Computed values

Formula, Symmetry, Method, Energy of formation [eV per atom]
Si4B12O13, P-3m1, r2SCAN, -1.87